DFT results

[r2SCANh] RbNaGe2O5 [P21/c]: unit cell volume = 575.6 Å³, number of atoms in the cell = 36, volume per atom = 15.99 Å³
[GGA-PBEsol] AgAu3Sn [Cm]: unit cell volume = 180.1 Å³, number of formula units Z = 2, volume per atom = 18.01 Å³
[r2SCAN+U] Rb₂NpI₂Cl₄ [I4/mmm]: unit cell volume (18 atoms) = 674.3 Å³
[PET-MAD-S 1.6 (machine-learned potential)] TaNb₂C₂ [Immm]: unit cell volume = 131.1 Å³, number of atoms in the cell = 10, volume per atom = 13.11 Å³
[r2SCAN meta-GGA] NaAgMnTe₂ [Fdd2]: unit cell volume = 1208 Å³, number of atoms in the cell = 40
[r2SCAN meta-GGA] MgZn₃S₂Se₂ [Pmm2]: unit cell volume = 175.2 Å³, number of formula units Z = 1
[GGA-PBEsol] YGa₃InN₅ [Imm2]: unit cell volume = 222.0 Å³, number of formula units Z = 2, volume per atom = 11.10 Å³
[r2SCAN meta-GGA] LaMnFeCrN4 [P1]: unit cell volume = 977.6 Å³, number of formula units Z = 10, volume per atom = 12.22 Å³